Crystal; Symmetry; System; Theory; Remark; Result
SrSb₃; #12; -; r2SCAN+rVV10; -; "Pugh's ratio B/G 1.67; v_l 3.21 km s⁻¹; S-wave velocity V_S 1.85 km s⁻¹; average acoustic velocity 2.06 km s⁻¹; Debye temperature 193 K; minimal lattice thermal conductivity (k_min) 0.38 W/(m K)"
Ba₃Au₃In₈; #12; -; r²SCAN; -; ρλ figure of merit along the worst transport axis 40.5 ×10⁻¹⁶ Ω m²
Mn₃P₄; #12; -; r²SCAN; -; atomic volume 14 Å3/atom
NaRa2O6Br; Fm-3m; on the lattice of NaRa2O6I; PBEsol; doubtful; "one-third of the trace of the high-frequency dielectric tensor 4.078; zero-frequency electronic refractive index (directional average) 2.019"
Fe2Ni2Pd3; C2/m; -; r²SCAN; -; "free-carrier plasma frequency 5.03 eV; root-mean-square Fermi velocity 4.10 ×10⁵ m/s; ρ·λ 12.5 ×10⁻¹⁶ Ω m²; smallest intraband plasma frequency 4.78 eV; maximum plasma frequency 5.45 eV; product of resistivity and electron mean free path along the most favourable axis 11.8 ×10⁻¹⁶ Ω m²"
LaOF(100) [P4/nmm] deposited on ZnSiAs₂(101) [I-42d]; -; -; r2SCAN+rVV10; -; "work of separation (WoS) 0.764 J/m²; minimum interfacial distance 1.91 Å; interfacial dipole energy -2.06 eV"
YLuO₃; #62; +4.5% biaxial strain in (001), no Poisson relaxation; r2SCAN+D3(BJ)-ATM; -; "one-third of the trace of the high-frequency dielectric tensor 4.085; zero-frequency electronic refractive index (directional average) 2.021"
gadolinium pyrosilicate; #12; -; HSE06; -; electron effective mass m* 0.53 m_e